MgSnS2 (Pmmm, orthorhombic); r2SCAN meta-GGA; unit cell volume 255.5 Å³; number of formula units Z 3
Na5Cl4Br (R-3m, rhombohedral); GGA-PBEsol; volume of the conventional unit cell (hexagonal axes) 681.6 Å³; number of formula units Z 3
Na2LiIrH6 (P-3m1, trigonal); r2SCAN meta-GGA; unit cell volume (Z = 1) 116.9 Å³
Hf3Te2S4 (P-3m1, trigonal); r2SCAN+rVV10; volume of the unit cell 223.7 Å³; number of atoms in the cell 9; volume per atom 24.85 Å³
RhAg3Zn4 (P4/mmm, tetragonal); PET-MAD-S 1.6 (machine-learned potential); unit-cell volume (Z = 1) 119.9 Å³; volume per atom 14.99 Å³
AlBAs2 (P-6m2, hexagonal); PBE+D3(BJ); unit cell volume 100.5 Å³; number of atoms in the cell 4
In5GaN6 (Cm, monoclinic); DFT-LDA; unit-cell volume (Z = 2) 342.7 Å³
HgMgSe2 (P3m1); RPBE; unit cell volume 119.7 Å³; number of atoms in the cell 4
HgBeZnTe3 (P3m1, trigonal); PET-MAD-S 1.6 (machine-learned potential); cell volume V (6 atoms) 172.5 Å³
calcium carbide (P-1, triclinic); DFT-LDA; cell volume V 44.34 Å³; number of formula units Z 1
Sc6NiSi2 (P-62m); GGA-PBE; cell volume (9 atoms) 179.1 Å³
La2AgF8 (C2/m, monoclinic); GGA-PBEsol; cell volume (22 atoms) 367.4 Å³; volume per atom 16.70 Å³
Ba4AsCl5 (Immm); SOGGA; volume of the unit cell (20 atoms) 694.6 Å³
MoZn12 (Im-3, cubic); PET-OMat-S (machine-learned potential); conventional cell volume (26 atoms) 411.8 Å³; volume per atom 15.84 Å³
Na2Cu5S5 (P3m1); r2SCAN meta-GGA; volume of the conventional unit cell 207.5 Å³; number of atoms in the cell 12
InGaGeF6 (P3m1); r2SCAN+rVV10; unit-cell volume (Z = 1) 146.9 Å³
SrMg2P2 (P-3m1, trigonal); LAK; volume of the unit cell 116.5 Å³; number of atoms in the cell 5; volume per atom 23.31 Å³
Ga3AlSb4 (Cm, monoclinic); r2SCAN meta-GGA; cell volume V 464.8 Å³; number of formula units Z 2; volume per atom 29.05 Å³
Cs2ThCl6 (Fm-3m, cubic); GGA-PBEsol; conventional cell volume (Z = 4) 1223 Å³
LiMg2BiTe (R3m, rhombohedral); r2SCAN+rVV10; cell volume (hexagonal axes) 433.9 Å³; number of atoms in the cell 15; volume per atom 28.93 Å³
Hf2Os2CuAl2 (I4mm); r2SCAN meta-GGA; conventional cell volume 221.2 Å³; number of formula units Z 2; volume per atom 15.80 Å³
CsRbNaYCl6 (F-43m); DFT-LDA; conventional cell volume 1091 Å³; number of atoms in the cell 40
TlAsS2 (P2_1/c, monoclinic); RPBE (remark: it relaxed far from the starting structure); unit cell volume 1202 Å³; number of atoms in the cell 32
CsPdH (Cmcm, orthorhombic); r2SCAN+rVV10; unit cell volume 305.6 Å³; number of formula units Z 4
cubic SrTaO3; rMS-RPBEl; unit cell volume 67.08 Å³; number of formula units Z 1; volume per atom 13.42 Å³
Rb6BiAs (P4/mmm, tetragonal); PBE+D3(BJ); unit cell volume 325.4 Å³; number of formula units Z 1; volume per atom 40.67 Å³
TiGe2O6 (P-31m, trigonal); r2SCAN meta-GGA; unit cell volume 86.22 Å³; number of atoms in the cell 9
GdMg8Cu (C2/m); r2SCAN meta-GGA; cell volume (Z = 4) 904.0 Å³; volume per atom 22.60 Å³
HoSb2O4Cl (P4/mmm, tetragonal); GGA-PBEsol; volume of the unit cell (8 atoms) 121.6 Å³; volume per atom 15.20 Å³
MgZnO2 (P-4m2, tetragonal); GGA-PBE; cell volume (4 atoms) 49.06 Å³
Cs2Sr2AsBi (P4mm, tetragonal); r2SCAN meta-GGA; cell volume V 275.6 Å³; number of formula units Z 1
In2Ga2P3As (Amm2, orthorhombic); GGA-PBEsol; cell volume V 372.5 Å³; number of formula units Z 2